Within r2SCAN, La2CoN3 (space group Immm, no. 71) is found to have a quadrupole coupling size (Co) of 50.1 MHz and a highest NQR line (Co) of 10.6 MHz. Within r2SCAN, Ti2Pd2InSb (space group I-42d, no. 122) is found to have a quadrupole coupling size (In) of 14.7 MHz, a highest NQR line (In) of 2.45 MHz, a field gradient Vzz (Sb) of 1.48 ×10²¹ V/m², a field gradient's asymmetry (Sb) of 0.00, a quadrupole coupling size (Sb) of 19.4 MHz and a highest NQR line (Sb) of 5.81 MHz.